Simulation summary

## Al3Zn4Y2 (Cmce)
r²SCAN results
unit cell volume: 662.0 Å³
number of atoms in the cell: 36

## Ac2Se2Te (P-3m1)
r²SCAN results
unit-cell volume (Z = 1): 180.6 Å³
volume per atom: 36.13 Å³

## AlGaCaAs2 (R3m)
r²SCAN+rVV10 results
cell volume V (hexagonal axes): 1370 Å³
number of atoms in the cell: 60
volume per atom: 22.83 Å³

## BiSbSeTe2 (R3m)
PBEsol+D3(BJ) results
cell volume V (hexagonal axes): 435.5 Å³
number of formula units Z: 3

## CdPb4Te5 (I4/m)
HSE06 results
unit cell volume (20 atoms): 665.9 Å³

## NiGe2 (nickel digermanide) (Fm-3m)
r²SCAN results
volume of the conventional unit cell: 183.5 Å³
number of formula units Z: 4
volume per atom: 15.29 Å³

## ZnCdLi2F6 (R3)
WC results
volume of the conventional unit cell (hexagonal axes, 30 atoms): 332.4 Å³

## K3AsP2 (C2/c)
PBEsol results
cell volume V: 769.0 Å³
number of atoms in the cell: 24